Computed values

crystal; space group; case; functional; one-dimensional root-mean-square displacement of barium at 298 K from dispersion-corrected r2SCAN [angstrom]
hexagonal BaRb3SbTe; P-6m2; element: Ba; r2SCAN+rVV10, harmonic; 0.177